Simulation summary

La-Mg-Ag compound LaMg₂Ag [Cmcm, no. 63] | DFT (r2SCAN) | Vzz(La) -5.65 ×10²¹ V/m² | quadrupole asymmetry parameter for lanthanum 0.65 | absolute value of the nuclear quadrupole coupling constant of lanthanum 28.2 MHz | highest nuclear quadrupole resonance frequency of lanthanum 5.77 MHz | Vzz(Mg) -0.53 ×10²¹ V/m² | quadrupole asymmetry parameter for magnesium 0.65
Hg1 P1 Sb1 [P3m1, no. 156] | r2SCAN+rVV10 | Vzz(Sb) -5.37 ×10²¹ V/m² | quadrupole asymmetry parameter for antimony 0.00 | absolute value of the nuclear quadrupole coupling constant of antimony 70.5 MHz | highest nuclear quadrupole resonance frequency of antimony 21.2 MHz | Vzz(P) -0.38 ×10²¹ V/m² | quadrupole asymmetry parameter for phosphorus 0.00
Cr-Mn-Ir compound CrMnIr₂ [P4/mmm, no. 123] | DFT (r2SCAN) | Vzz(Cr) -1.14 ×10²¹ V/m² | quadrupole asymmetry parameter for chromium 0.00 | absolute value of the nuclear quadrupole coupling constant of chromium 4.12 MHz | highest nuclear quadrupole resonance frequency of chromium 2.06 MHz | quadrupole asymmetry parameter for manganese 0.00
NbFe₄P₂ (niobium iron phosphide) [P4₂/mnm, no. 136] | DFT (r2SCAN) | Vzz(Nb) 2.14 ×10²¹ V/m² | quadrupole asymmetry parameter for niobium 0.74 | absolute value of the nuclear quadrupole coupling constant of niobium 16.6 MHz | highest nuclear quadrupole resonance frequency of niobium 2.64 MHz | Vzz(Fe) -2.94 ×10²¹ V/m² | quadrupole asymmetry parameter for iron 0.85
V12FeSi3 [Pmmm] | DFT (r2SCAN) | Vzz(Fe) 0.33 ×10²¹ V/m² | quadrupole asymmetry parameter for iron 0.14
Ni-Cu compound Ni₇Cu [Fm3̄m, no. 225] | DFT (r2SCAN) | Vzz(Cu) 0.00 ×10²¹ V/m²
Ge1 La1 Mg1 Si1 [I4₁/amd, no. 141] | DFT (r2SCAN) | Vzz(La) -1.10 ×10²¹ V/m² | quadrupole asymmetry parameter for lanthanum 0.40 | absolute value of the nuclear quadrupole coupling constant of lanthanum 5.50 MHz | highest nuclear quadrupole resonance frequency of lanthanum 1.16 MHz | Vzz(Mg) -0.22 ×10²¹ V/m² | quadrupole asymmetry parameter for magnesium 0.80
Br3 Cl4 Nb3 Te1 [P3m1, no. 156] | r2SCAN+rVV10 | Vzz(Nb) -8.28 ×10²¹ V/m² | quadrupole asymmetry parameter for niobium 0.12 | absolute value of the nuclear quadrupole coupling constant of niobium 64.0 MHz | highest nuclear quadrupole resonance frequency of niobium 10.7 MHz | Vzz(Te) -2.60 ×10²¹ V/m² | quadrupole asymmetry parameter for tellurium 0.00
Sr-La-Y-Co compound SrLa₂YCo [P4/mmm, no. 123] | DFT (r2SCAN) | Vzz(Sr) 0.70 ×10²¹ V/m² | quadrupole asymmetry parameter for strontium 0.00 | absolute value of the nuclear quadrupole coupling constant of strontium 5.17 MHz | highest nuclear quadrupole resonance frequency of strontium 0.861 MHz | Vzz(La) -3.84 ×10²¹ V/m² | quadrupole asymmetry parameter for lanthanum 0.69
Tb-Cu-Au compound TbCu₄Au [F4̄3m, no. 216] | DFT (r2SCAN) | Vzz(Tb) 0.00 ×10²¹ V/m² | Vzz(Cu) -3.75 ×10²¹ V/m² | quadrupole asymmetry parameter for copper 0.00 | absolute value of the nuclear quadrupole coupling constant of copper 19.9 MHz | highest nuclear quadrupole resonance frequency of copper 9.97 MHz | Vzz(Au) 0.00 ×10²¹ V/m²
B1 Ni8 P2 [C2/m, no. 12] | DFT (r2SCAN) | Vzz(B) -0.29 ×10²¹ V/m² | quadrupole asymmetry parameter for boron 0.19 | absolute value of the nuclear quadrupole coupling constant of boron 0.281 MHz | highest nuclear quadrupole resonance frequency of boron 0.141 MHz | Vzz(P) -1.63 ×10²¹ V/m² | quadrupole asymmetry parameter for phosphorus 0.17
NiSnTe (nickel tin telluride) [Pmn2₁, no. 31] | DFT (r2SCAN) | Vzz(Te) 6.03 ×10²¹ V/m² | quadrupole asymmetry parameter for tellurium 0.70
SrGa₂Se₄ (strontium gallium selenide) [Cccm, no. 66] | r2SCAN+rVV10 | Vzz(Sr) 2.49 ×10²¹ V/m² | quadrupole asymmetry parameter for strontium 0.51 | absolute value of the nuclear quadrupole coupling constant of strontium 18.4 MHz | highest nuclear quadrupole resonance frequency of strontium 3.00 MHz | Vzz(Ga) -2.07 ×10²¹ V/m² | quadrupole asymmetry parameter for gallium 0.45
CsEuAg₂Te₄ (cesium europium silver telluride) [P4mm, no. 99] | r2SCAN+rVV10 | Vzz(Cs) -4.55 ×10²¹ V/m² | quadrupole asymmetry parameter for cesium 0.00 | absolute value of the nuclear quadrupole coupling constant of cesium 0.378 MHz | highest nuclear quadrupole resonance frequency of cesium 0.081 MHz | Vzz(Ag) -3.51 ×10²¹ V/m² | quadrupole asymmetry parameter for silver 0.94
Co1 Fe1 La1 O6 Sr1 [Cm, no. 8] | r2SCAN+U | Vzz(Fe) -0.43 ×10²¹ V/m² | quadrupole asymmetry parameter for iron 0.55
KYbSe₂ (potassium ytterbium selenide) [R3̄m, no. 166] | r2SCAN+rVV10 | Vzz(K) -1.56 ×10²¹ V/m² | quadrupole asymmetry parameter for potassium 0.01 | absolute value of the nuclear quadrupole coupling constant of potassium 2.28 MHz | highest nuclear quadrupole resonance frequency of potassium 1.14 MHz | Vzz(Se) 2.00 ×10²¹ V/m² | quadrupole asymmetry parameter for selenium 0.11
Y-Mg-Rh compound YMg₅Rh₂ [Immm, no. 71] | DFT (r2SCAN) | Vzz(Y) 11.0 ×10²¹ V/m² | quadrupole asymmetry parameter for yttrium 0.08 | Vzz(Rh) -2.72 ×10²¹ V/m² | quadrupole asymmetry parameter for rhodium 0.40
CaAgP (calcium silver phosphide) [P4/nmm, no. 129] | DFT (r2SCAN) | Vzz(P) 4.62 ×10²¹ V/m² | quadrupole asymmetry parameter for phosphorus 0.00
Sr-In compound Sr₃In [P4/mmm, no. 123] | DFT (r2SCAN) | Vzz(In) -3.95 ×10²¹ V/m² | quadrupole asymmetry parameter for indium 0.00 | absolute value of the nuclear quadrupole coupling constant of indium 73.7 MHz | highest nuclear quadrupole resonance frequency of indium 12.3 MHz
RhGe13Si17P [Pm] | DFT (r2SCAN) | Vzz(Rh) 11.5 ×10²¹ V/m² | quadrupole asymmetry parameter for rhodium 0.49 | Vzz(P) -3.85 ×10²¹ V/m² | quadrupole asymmetry parameter for phosphorus 0.57
AgReBr₆ (silver rhenium bromide) [R3̄, no. 148] | r2SCAN+rVV10 | Vzz(Ag) -1.14 ×10²¹ V/m² | quadrupole asymmetry parameter for silver 0.00 | Vzz(Re) -0.80 ×10²¹ V/m² | quadrupole asymmetry parameter for rhenium 0.00 | absolute value of the nuclear quadrupole coupling constant of rhenium 37.6 MHz | highest nuclear quadrupole resonance frequency of rhenium 11.3 MHz
V-Fe-Rh compound V₂FeRh₃ [Cmmm, no. 65] | DFT (r2SCAN) | Vzz(V) 0.45 ×10²¹ V/m² | quadrupole asymmetry parameter for vanadium 0.85 | absolute value of the nuclear quadrupole coupling constant of vanadium 0.564 MHz | highest nuclear quadrupole resonance frequency of vanadium 0.112 MHz | Vzz(Fe) 1.86 ×10²¹ V/m² | quadrupole asymmetry parameter for iron 0.48
Ca2LaCBi [P4/mmm] | r2SCAN+rVV10 | Vzz(Ca) -9.88 ×10²¹ V/m² | quadrupole asymmetry parameter for calcium 0.06 | absolute value of the nuclear quadrupole coupling constant of calcium 9.75 MHz | highest nuclear quadrupole resonance frequency of calcium 2.09 MHz | Vzz(La) -33.8 ×10²¹ V/m² | quadrupole asymmetry parameter for lanthanum 0.00
TlPuTeO6 [Ima2] | r2SCAN+U | Vzz(Tl) 8.89 ×10²¹ V/m² | quadrupole asymmetry parameter for thallium 0.33 | Vzz(Te) 13.3 ×10²¹ V/m² | quadrupole asymmetry parameter for tellurium 0.17